| Formula | Symmetry | Case | Functional | Formation energy ΔE_f of a 5 nm nanocrystal, based on slabs optimized with a machine-learning force field alone [eV atom⁻¹] |
|---|---|---|---|---|
| SrScGe | I4/mmm | - | PBE, with faces that PET-OMat relaxed and DFT didn't | -0.476 |
| Li₂EuTe₂ | No. 164 | face: (0 0 1) | r2SCAN+rVV10, with faces that PET-OMat relaxed and DFT didn't | -1.428 |